{"compound": "TlTi2Br6", "space_group": "C2/m", "method": "r2SCAN+U+rVV10 shifted to the HSE06 gap", "calculated onset above band gap [eV]": 0.03, "onset of direct absorption at 10 per μm [eV]": 0.87, "direct absorption at 589 nm [per μm]": 0.41}
{"compound": "InAl2AsP2", "space_group": "P3m1", "method": "PET-MAD-S 1.6 (machine-learned potential)", "formation energy [eV/atom]": -0.57}
{"compound": "BeSiAsP", "space_group": "I2_12_12_1", "method": "r2SCAN with spin–orbit coupling", "undoped carriers of each sign (600 K) [per cm³]": 7.6e+14, "undoped carriers of each sign (900 K) [per cm³]": 5.9e+16}
{"compound": "Mg2HfFe9", "space_group": "R-3m", "method": "DFT-r2SCAN", "plasma frequency [eV]": 3.76, "rms Fermi velocity [×10⁵ m/s]": 3.40, "resistivity times mean free path [×10⁻¹⁶ Ω m²]": 15.5, "lowest plasma frequency [eV]": 3.48, "highest plasma frequency [eV]": 3.90, "resistivity times mean free path along best axis [×10⁻¹⁶ Ω m²]": 15.0}
{"compound": "La3InO6", "space_group": "Cmc21", "method": "r2SCAN (on a learned potential's structures, which DFT didn't relax again where its forces were small, with any size correction from that potential's own relaxations)", "migration barrier for O by vacancies in all three directions [eV]": 1.01}
{"compound": "Sc4CuAl", "space_group": "Cm", "method": "DFT-r2SCAN", "nearest neighbours (Cu–Al) [Å]": 2.58, "nearest neighbours (Sc–Cu) [Å]": 2.71, "nearest neighbours (Sc–Al) [Å]": 2.85}
{"compound": "NaCuZr2F11", "space_group": "P-1", "method": "DFT-r2SCAN", "calculated least direct gap [eV]": 1.59}
{"compound": "Hg2ZnIn6P7S2", "space_group": "Imm2", "method": "r2SCAN+rVV10, with independent particles", "film's extinction coefficient k at 193 nm": 2.34, "film's refractive index n at 193 nm": 1.62, "thickness for an optical density of 3 at 193 nm [nm]": 46}
{"compound": "C13H16O4S2", "space_group": "P2_1", "method": "r2SCAN+rVV10", "distance to the next valence band [eV]": 0.00}
{"compound": "Ba2VO3(PO4)", "space_group": "Cm", "method": "DFT-r2SCAN", "density [g/cm³]": 4.05}
{"compound": "BaAg5(10-10) (P6/mmm)/PdS2(001) (Pbca) junction", "method": "r2SCAN+rVV10", "remark": "this method failed a lab check: work of separation", "work of separation [J/m²]": 1.11}
{"compound": "Bi2TiO5", "space_group": "Cmc2_1", "system": "(100) slab, O termination above Bi, O and TiO, from the bulk band edges", "method": "DFT-HSE06", "surface ionization energy [eV]": 8.03}